Simulation summary

formula	space group	system	experiment	method	result
4H-BaMnO3	P63/mmc	-	BaMnO3 (β, hexagonal, P63/mmc): density 6.11 g/cm³ (X-ray density)	r2SCAN+U	distance to the convex hull 10 meV per atom; D_calc 6.26 g/cm3
NiPtAl2	P4/mmm	-	-	r2SCAN meta-GGA	D(E) averaged from about 0.2 eV below to about 0.2 eV above EF 0.401 states/eV per atom; mean carrier speed at the Fermi energy 6.790 10⁵ m/s
CuO	C2/m	-	-	r2SCAN+U	mean Bader charge on copper atoms 1.17 e; mean Bader charge on oxygen atoms -1.17 e
MnAg3	P4/mmm	+1.2% shear strain between [110] and [001]	-	GGA-PBEsol	mean NN distance 2.830 Å; minimum first-shell coordination distance d_min of Mn 2.830 Å; longest Mn bond length in the first coordination shell 2.863 Å
chloranil (C6Cl4O2)	-	+1.5% biaxial strain in the (001) plane	-	HSE06+D3	computed min. direct gap 2.645 eV; energy relative to the unstrained structure 0.043 meV per atom; mean in-plane stress (negative in compression) 0.154 GPa
La3Sn5	Cmcm	-	-	r2SCAN meta-GGA	absorptive part ε2 of the interband dielectric function averaged from 800 to 2500 nm 34
ZnSe(110) on top of SiSe2(110), fit 2	-	-	-	r2SCAN+rVV10	separation work 0.233 J/m²; smallest cross-interface atomic separation 2.97 Å; interfacial dipole shift 0.635 eV
Pt2O3	Cmmm	-	-	r2SCAN meta-GGA	D_calc 12.22 g/cm3; energy above the lowest-energy combination of other phases 170 meV per atom; atomization energy per atom 4.40 eV per atom; electronic density of states at the Fermi level N(EF) 0.53 per eV per atom